Simulation summary

Calculations on hexagonal Zr3PtPd2Zn3 (No. 189) with PBEsol+DMFT yield an electronic heat capacity coefficient of 13.419 mJ/(mol K²).
Calculations on monoclinic BaAgRu2O8 (No. 12) with r2SCAN yield an E_above_hull of 92 meV per atom, a cohesive energy of the solid of 4.54 eV atom⁻¹, a total DOS at the Fermi energy of 0.45 per eV per atom, a bare Sommerfeld coefficient of 12.6 mJ/(mol K²) and a mass density of 4.73 g/cm³.
With r2SCAN, we obtain for ErAsSe (Pnma) an E_above_hull of 0.0 meV per atom, a total DOS at the Fermi energy of 0.008 per eV per atom, a bare Sommerfeld coefficient of 0.057 mJ/(mol K²) and a mass density of 8.18 g/cm³.
Calculations on hexagonal PtAg (No. 187) with PET-OMAD-S (machine-learned potential) yield an entropy at 298.15 K of 81.00 J/(mol K).
Calculations on triclinic AgS2O7 (No. 2) with r2SCAN yield a CV at 50 K of 44 J/(mol K), a CV at 100 K of 81 J/(mol K), a CV at 200 K of 130 J/(mol K), a CV at 298 K of 163 J/(mol K), a CV at 600 K of 213 J/(mol K) and a CV at 1000 K of 234 J/(mol K).
With r2SCAN, we obtain for rhombohedral Sc8As3Te4Se (No. 166) an E_above_hull of 36 meV per atom, a cohesive energy of the solid of 4.80 eV atom⁻¹, a total DOS at the Fermi energy of 0.45 per eV per atom, a bare Sommerfeld coefficient of 17.0 mJ/(mol K²), a mass density of 5.31 g/cm³ and a ΔEf with SOC of -1.522 eV atom⁻¹.
Calculations on orthorhombic NbInGa (No. 63) with PBEsol+DMFT yield an electronic heat capacity coefficient of 2.763 mJ/(mol K²).
With r2SCAN, we obtain for orthorhombic Sr3AgAl4 (No. 59) an E_above_hull of 44 meV per atom, a cohesive energy of the solid of 3.08 eV atom⁻¹, a total DOS at the Fermi energy of 0.43 per eV per atom, a bare Sommerfeld coefficient of 8.16 mJ/(mol K²) and a mass density of 3.45 g/cm³.
With PBEsol+DMFT, we obtain for Pd5Ni (R32) an electronic heat capacity coefficient of 42.282 mJ/(mol K²).
Calculations on BaInAs (Pnma) with r2SCAN+rVV10, harmonic, at constant volume yield a harmonic vibrational heat capacity at 298 K calculated with r2SCAN of 72.9 J/(mol K).
Calculations on Y2NiPt (Amm2) with r2SCAN yield an E_above_hull of 0.0 meV per atom, a cohesive energy of the solid of 5.51 eV atom⁻¹, a total DOS at the Fermi energy of 0.73 per eV per atom, a bare Sommerfeld coefficient of 6.88 mJ/(mol K²), a mass density of 8.44 g/cm³ and a ΔEf with SOC of -0.851 eV atom⁻¹.
With PET-OMAD-S (machine-learned potential), we obtain for Sc2InYN4 (Cmmm) a frequency of the lowest Γ-point optical mode (negative values denote imaginary frequencies) of 124.2 1/cm, a mean linear thermal expansivity at room temperature of 10.67 ppm/°C, a Gruneisen gamma at room temperature of 2.183, an isobaric heat capacity at room temperature of 164.40 J/(mol K) and an entropy at 298.15 K of 161.84 J/(mol K).
With r2SCAN, we obtain for tetragonal CaMg2MnS4 (No. 139) a phonon entropy Sph(50 K) of 14.4 J/(mol K), a phonon entropy Sph(100 K) of 64.0 J/(mol K), a phonon entropy Sph(200 K) of 160.8 J/(mol K), a phonon entropy Sph(298 K) of 230.4 J/(mol K), a phonon entropy Sph(600 K) of 364.0 J/(mol K) and a phonon entropy Sph(1000 K) of 464.8 J/(mol K).
Calculations on monoclinic Sc6AuP2Se3 (No. 12) with r2SCAN yield an E_above_hull of 61 meV per atom, a cohesive energy of the solid of 5.13 eV atom⁻¹, a total DOS at the Fermi energy of 0.51 per eV per atom, a bare Sommerfeld coefficient of 14.3 mJ/(mol K²), a mass density of 5.27 g/cm³ and a ΔEf with SOC of -1.641 eV atom⁻¹.
With r2SCAN, we obtain for orthorhombic Ca6Zn5Sn (No. 71) an E_above_hull of 65 meV per atom, a cohesive energy of the solid of 2.26 eV atom⁻¹, a total DOS at the Fermi energy of 0.51 per eV per atom, a bare Sommerfeld coefficient of 14.5 mJ/(mol K²), a mass density of 3.78 g/cm³ and a ΔEf with SOC of -0.332 eV atom⁻¹.
Calculations on tetragonal MgPd2In (No. 123) with r2SCAN yield an E_above_hull of 12 meV per atom, a cohesive energy of the solid of 3.77 eV atom⁻¹, a total DOS at the Fermi energy of 0.35 per eV per atom, a bare Sommerfeld coefficient of 3.36 mJ/(mol K²) and a mass density of 8.80 g/cm³.
Calculations on scheelite-type HoVO4 with r2SCAN, harmonic yield a ratio of upper to lower edge energy of the lowest-energy phonon gap with the r2SCAN meta-GGA (taken as 1 if gapless) of 1.43, a r2SCAN zero-point vibrational energy of 72.1 meV per atom and a r2SCAN vibrational entropy at 298 K of 114.0 J/(mol K).
Calculations on GdCr4C4 (I4/m) with PBEsol+DMFT yield an electronic heat capacity coefficient of 25.578 mJ/(mol K²).
Calculations on monoclinic V5Se4 (No. 12) with r2SCAN yield an equilibrium volume at room temperature of 18.63 Å3/atom, a ρ(300 K) of 5.65 g/cm³, a B_static of 60 GPa, a volumetric elastic modulus at 0 K of 58 GPa, a volumetric elastic modulus at room temperature of 56 GPa and a heat capacity Cp at room temperature of 212.4 J/(mol K).
With r2SCAN, we obtain for orthorhombic Sr3Ag2Ga9 (No. 71) an E_above_hull of 41 meV per atom, a cohesive energy of the solid of 3.03 eV atom⁻¹, a total DOS at the Fermi energy of 0.22 per eV per atom, a bare Sommerfeld coefficient of 7.3 mJ/(mol K²) and a mass density of 6.30 g/cm³.
Calculations on the (100) surface of FeTi2Si2 (P4/mbm) (6.0 Å film) with PBEsol+DMFT yield an electronic heat capacity coefficient of 19.850 mJ/(mol K²).
Calculations on Ni3Sn2 with 4 of 12 Ni atoms replaced by Ag and 2 of 8 Sn atoms by Pb with r2SCAN (remark: it fails the test of stability) yield a relative formation volume of -10.15 %, a formation energy relative to the pure elements of -0.0675 eV/atom and a formation energy relative to competing phases of 0.1199 eV/atom.
With r2SCAN, we obtain for monoclinic Ba3AuSn3 (No. 12) an E_above_hull of 29 meV per atom, a cohesive energy of the solid of 3.56 eV atom⁻¹, a total DOS at the Fermi energy of 0.40 per eV per atom, a bare Sommerfeld coefficient of 6.65 mJ/(mol K²), a mass density of 6.33 g/cm³ and a ΔEf with SOC of -0.804 eV atom⁻¹.
With r2SCAN, harmonic, we obtain for cubic Sr4Al6O12Te (No. 217) a ratio of upper to lower edge energy of the lowest-energy phonon gap with the r2SCAN meta-GGA (taken as 1 if gapless) of 1.04, a r2SCAN zero-point vibrational energy of 74.2 meV per atom and a r2SCAN vibrational entropy at 298 K of 490 J/(mol K).
Calculations on YTeO3(NO3) (Cmce) with r2SCAN+rVV10 yield a CV at 50 K of 36.9 J/(mol K), a CV at 100 K of 81.0 J/(mol K), a CV at 200 K of 127.8 J/(mol K), a CV at 298 K of 155.7 J/(mol K), a CV at 600 K of 196.2 J/(mol K) and a CV at 1000 K of 212.4 J/(mol K).
Calculations on monoclinic La6Sb3As2Se (No. 12) with r2SCAN+rVV10 yield an E_above_hull of 19 meV per atom, a cohesive energy of the solid of 5.31 eV atom⁻¹, a total DOS at the Fermi energy of 0.22 per eV per atom, a bare Sommerfeld coefficient of 6.4 mJ/(mol K²), a mass density of 6.21 g/cm³ and a ΔEf with SOC of -1.763 eV atom⁻¹.
With r2SCAN, we obtain for monoclinic Ag2HgSiSeS3 (No. 8) a CV at 50 K of 77.6 J/(mol K), a CV at 100 K of 122.4 J/(mol K), a CV at 200 K of 165.6 J/(mol K), a CV at 298 K of 181.6 J/(mol K), a CV at 600 K of 194.4 J/(mol K) and a CV at 1000 K of 197.6 J/(mol K).
With r2SCAN+U+rVV10, we obtain for monoclinic Cr(SO4)2Cl (No. 12) an E_above_hull of 144 meV per atom, a total DOS at the Fermi energy of 0.36 per eV per atom, a bare Sommerfeld coefficient of 10.3 mJ/(mol K²) and a mass density of 2.89 g/cm³.
With r2SCAN, we obtain for tetragonal Pd5AlSi (No. 123) an E_above_hull of 22 meV per atom, a cohesive energy of the solid of 4.79 eV atom⁻¹, a total DOS at the Fermi energy of 0.25 per eV per atom, a bare Sommerfeld coefficient of 4.20 mJ/(mol K²) and a mass density of 9.40 g/cm³.
Calculations on orthorhombic LuCuO3 (No. 62) with r2SCAN yield a CV at 50 K of 15.5 J/(mol K), a CV at 100 K of 40.0 J/(mol K), a CV at 200 K of 77.0 J/(mol K), a CV at 298 K of 97.0 J/(mol K), a CV at 600 K of 116.5 J/(mol K) and a CV at 1000 K of 121.5 J/(mol K).
Calculations on trigonal BiPtAlO6 (No. 163) with r2SCAN yield a phonon entropy Sph(50 K) of 8.1 J/(mol K), a phonon entropy Sph(100 K) of 34.2 J/(mol K), a phonon entropy Sph(200 K) of 95.4 J/(mol K), a phonon entropy Sph(298 K) of 153.0 J/(mol K), a phonon entropy Sph(600 K) of 284.4 J/(mol K) and a phonon entropy Sph(1000 K) of 392.4 J/(mol K).
With harmonic phonons (r2SCAN+U, with PBEsol+U's Born charges), we obtain for monoclinic Li3CrF6 (No. 14) a r2SCAN+U top-to-bottom frequency ratio of the first phonon gap (1 if gapless) of 1, a zero-point energy (r2SCAN+U) of 58.7 meV per atom, a vibrational entropy at 298 K (r2SCAN+U) of 205 J/(mol K) and a r2SCAN+U harmonic constant-volume heat capacity at 298 K of 202 J/(mol K).